Crystal  Symmetry  Theory  Result
Mn3B10  C2/m  r²SCAN  volume of the unit cell 191.9 Å³; number of formula units Z 2; volume per atom 7.380 Å³
MnNb8  I4/mmm  GFN1-xTB (tight binding)  volume of the conventional unit cell (Z = 2) 325.0 Å³
La2RuZn3  R-3m  DFT-LDA  volume of the unit cell (hexagonal axes) 332.1 Å³; number of atoms in the cell 18
AgCl6K2Lu  Fm-3m  DFT-LDA  unit cell volume 1057 Å³; number of formula units Z 4